DFT results

[HSE] Ca2Sc2O5 [Pnma]: calculated VBM–CBM gap = 5.4 eV